compound; symmetry; method; total spin moment [μB/formula unit]
BeB₂S₄; No. 121; r2SCAN; 0.00
HgF₂·2H₂O; No. 12; optB86b-vdW; 0.00
Zn₄TeS₃; No. 215; r2SCAN+rVV10; 0.00
NaLiCaI₄; No. 91; r2SCAN; 0.00